| Compound | Symmetry | Method | Volume of the unit cell [Å³] | Number of atoms in the cell |
|---|---|---|---|---|
| vesignieite BaCu3V2O8(OH)2 | C2/m | r2SCAN | 418.7 | 36 |